DFT results

[DD-RSH-CAM] BaAuSF (Cmme), S vacancy: (+/0) level relative to the valence band maximum = 0.50 eV, (+/0) level's depth below the conduction band minimum = 2.64 eV, (0/2-) level relative to the valence band maximum = 2.48 eV, (0/2-) level's depth below the conduction band minimum = 0.67 eV
[HSE06] aluminum nitride (AlN), lithium dopant on an aluminum site neighboring a carbon dopant on a nitrogen site (remark: C_N–Li_Al(+5) can rearrange into a lower defect; C_N–Li_Al(+5) may not be converged; C_N–Li_Al(+4) can rearrange into a lower defect; C_N–Li_Al(+4) may not be converged; C_N–Li_Al can rearrange into a lower defect): (5+/4+) level relative to the valence band maximum = 0.37 eV, (5+/4+) level's depth below the conduction band minimum = 5.23 eV